Simulation summary

| Compound | Symmetry | Theory | Energy above hull (E_hull) [meV/atom] | Cohesive energy [eV atom⁻¹] | Density of states at the Fermi level [per eV per atom] | γ_band [mJ/(mol K²)] | Volumetric mass density [g/cm^3] | Formation enthalpy with spin-orbit coupling [eV atom⁻¹] |
|---|---|---|---|---|---|---|---|---|
| Ba2Pd6BiSb | C2/m | r²SCAN+rVV10 | 55 | 4.24 | 0.43 | 10.1 | 8.59 | -0.580 |